First-principles data

- BaSc2ZrO6 (R32): rigid-ion Morse (force field) volume of the conventional unit cell (hexagonal axes) 395.5 Å³, number of atoms in the cell 30
- O8SiTi3 (P2/m): PET-OMat-S (machine-learned potential) cell volume V 120.3 Å³, number of formula units Z 1, volume per atom 10.03 Å³
- C40 tantalum disilicide: PET-OMAD-S (machine-learned potential) unit cell volume (9 atoms) 128.8 Å³, volume per atom 14.31 Å³
- hafnium niobium oxide HfNbO4 (I-4m2): DFT-PBEsol volume of the conventional unit cell (Z = 2) 160.4 Å³
- Fe-Ru compound FeRu5 (Amm2): DFT-r2SCAN unit cell volume 159.1 Å³, number of formula units Z 2
- rhodium manganese arsenide Rh3MnAs4 (Pm): DFT-PBEsol unit cell volume (8 atoms) 118.1 Å³
- BrCl4IRb2Se (I4mm): DFT-PBEsol unit-cell volume (Z = 2) 552.8 Å³, volume per atom 30.71 Å³
- La-Cu-Ga compound La3Cu3Ga (Cmcm): DFT-r2SCAN unit cell volume 636.2 Å³, number of atoms in the cell 28
- C4N3Ti8 (C2/m): DFT-PBEsol unit cell volume 306.9 Å³, number of atoms in the cell 30
- Sc2AlN3 (Cmcm): DFT-HSE06 cell volume V 249.5 Å³, number of formula units Z 4, volume per atom 10.39 Å³
- Bi3SbSeTe5 (Cm): r2SCAN+D4 unit cell volume 678.2 Å³, number of atoms in the cell 20
- NaLiS (P4/nmm): DFT-r2SCAN volume of the unit cell 104.5 Å³, number of atoms in the cell 6, volume per atom 17.42 Å³
- Al2CuSbSe2 (I-4m2): PET-MAD-S 1.6 (machine-learned potential) volume of the unit cell 289.3 Å³, number of atoms in the cell 12
- BC2CaLa (I4mm): DFT-r2SCAN unit cell volume 166.0 Å³, number of atoms in the cell 10
- yttrium scandium sulfide YScS3 (Pnma): DFT-r2SCAN unit cell volume (Z = 4) 411.4 Å³, volume per atom 20.57 Å³
- cadmium molybdenum nitride CdMoN2 (P63mc): DFT-PBEsol conventional cell volume 93.92 Å³, number of atoms in the cell 8
- rubidium plutonium tin telluride Rb3Pu3SnTe8 (R-3m): r2SCAN+rVV10 conventional cell volume (hexagonal axes) 1800 Å³, number of atoms in the cell 45, volume per atom 39.99 Å³
- Hf3Co2Cu3 (P-62m): DFT-PBEsol unit cell volume 119.4 Å³, number of atoms in the cell 8
- ludlamite (Fe3H8O12P2): DFT-r2SCAN unit cell volume (50 atoms) 446.9 Å³, volume per atom 8.938 Å³
- Ta-Mo-Ir compound Ta4Mo3Ir (Pmmm): DFT-r2SCAN volume of the unit cell (8 atoms) 131.8 Å³
- strontium calcium europium oxide SrCaEuO3 (C2/c): DFT-r2SCAN conventional cell volume 378.5 Å³, number of formula units Z 4
- iridium monosilicide (IrSi) (P213): DFT-r2SCAN cell volume V 106.0 Å³, number of formula units Z 4, volume per atom 13.25 Å³
- V4CN3 (Cmmm): DFT-PBEsol cell volume V (16 atoms) 137.4 Å³
- SrMgHfPt2 (F222): DFT-PBEsol unit cell volume (Z = 4) 439.9 Å³
- GeS7TaW (P2/m): r2SCAN+rVV10 volume of the unit cell (Z = 8) 1658 Å³, volume per atom 20.72 Å³
- CrRu2Si (R-3m): DFT-r2SCAN unit cell volume (hexagonal axes, 12 atoms) 152.4 Å³
- GaInPSb (P3m1): PET-MAD-S 1.6 (machine-learned potential) unit cell volume 109.5 Å³, number of formula units Z 1, volume per atom 27.36 Å³
- wurtzite gallium phosphide: GFN1-xTB (tight binding) volume of the unit cell (Z = 2) 90.13 Å³
- SnTe (P63/mmc): r2SCAN-L unit cell volume (Z = 2) 133.1 Å³
- rock-salt InAs (Fm-3m): DFT-HSE06 volume of the conventional unit cell (Z = 4) 183.0 Å³
- holmium tantalum nitride HoTaN2 (P63/mmc): DFT-r2SCAN volume of the unit cell (8 atoms) 95.28 Å³
- magnesium iron gallium oxide MgFeGaO4 (Imma): r2SCAN+U volume of the conventional unit cell (28 atoms) 297.1 Å³